Simulation summary

According to LDA, a sheet of GeBi2Te4 (space group R-3m) (2 layers) has a surface ionization energy of 5.11 eV.

At the r2SCAN level, the trigonal SrLa$_4$Ti$_4$O$_{15}$ (0001) surface (space group P321) shows a surface ionization energy of 5.46 eV.

At the PBE level, a (111)-oriented surface of frankdicksonite (BaF$_2$) (14.5 Å film) shows a surface ionization energy of 7.23 eV.

At the WC level, the (11-20) surface of In5P2AsSb2 (space group R3m) (6.5 Å film) shows a surface ionization energy of 4.87 eV.

According to SCAN, the pyrite-type CdS$_2$ (001) surface (15.7 Å film) has a surface ionization energy of 5.22 eV.

According to PBE, a nanosheet of trigonal WSSe (space group P$\bar{3}$m1) (4 layers) has a surface ionization energy of 4.40 eV.

According to PBEsol, the (11-20) surface of Zn3S2Se (space group R3m) (5.8 Å film) has a surface ionization energy of 6.03 eV.

At the PBEsol level, a nanosheet of ordered GaSe$_{0.5}$S$_{0.5}$ (remark: doubtful) shows an ionization energy of 5.95 eV.

According to r2SCAN, the monoclinic AlTaO$_4$ (010) surface (space group P2/c) has a surface ionization energy of 7.49 eV.

According to HSE06@PBE, a 2D slab of Ga₄TeSeS₂ (remark: doubtful) has an ionization energy of 5.75 eV.

According to PBE+D3(BJ), the Ge (001) surface (9.9 Å film, hydrogen-capped) has a surface ionization energy of 4.72 eV.

At the optB88-vdW level, a (11-20) film of AlBN2 (about 7 Å thick ({110} on the underlying cubic axes), with As for the outermost Al) shows an ionization energy of 5.82 eV.

At the PBE level, the trigonal ordered In$_{0.5}$Ga$_{0.5}$As (11$\bar{2}$0) surface (space group P3m1) (4.2 Å film) shows a surface ionization energy of 5.40 eV.

According to PBE, the trigonal CaAl$_2$Si$_2$ (11$\bar{2}$0) surface (space group P$\bar{3}$m1) (8.3 Å film) has a surface ionization energy of 3.93 eV.

At the RPBE level, a nanosheet of ordered Sb$_2$Se$_{0.5}$Te$_{2.5}$ (+0.5% biaxial strain in its plane) shows an ionization energy of 4.72 eV.

At the PBEsol level, the orthorhombic SnGeSi$_4$ (010) surface (space group Imm2) (8.0 Å film, hydrogen-capped) shows a surface ionization energy of 4.44 eV.

At the HSE06@PBE level, the tetragonal NbNO (100) surface (space group I4$_1$md) (5.9 Å film) shows a surface ionization energy of 7.00 eV.

At the HSE06@PBE level, a slab model of the (001) surface of SiO$_2$ (about 7 Å thick) shows an ionization energy of 9.49 eV.

At the PBE+D3(BJ) level, a nanosheet of rhombohedral GeCrTe$_3$ (space group R$\bar{3}$) (2 layers) shows a surface ionization energy of 4.88 eV.

According to PBEsol+D3(BJ), a nanosheet of monoclinic BiInSb$_4$Te$_9$ (space group Cm) (2 layers) (remark: doubtful) has a surface ionization energy of 4.77 eV.

At the PBE0 level, a nanosheet of PbO (+0.75% biaxial strain in its plane) shows an ionization energy of 5.45 eV.

At the PBE level, the rhombohedral GaAlNAs (11$\bar{2}$0) surface (space group R3m) (5.3 Å film) shows a surface ionization energy of 4.81 eV.

At the r2SCAN level, the orthorhombic Ta$_2$O$_5$ (010) surface (space group Cmmm) (13.0 Å film) shows a surface ionization energy of 5.87 eV.

At the rev-vdW-DF2 level, a slab model of the (001) surface of GeO$_2$ (about 9 Å thick) shows an ionization energy of 7.25 eV.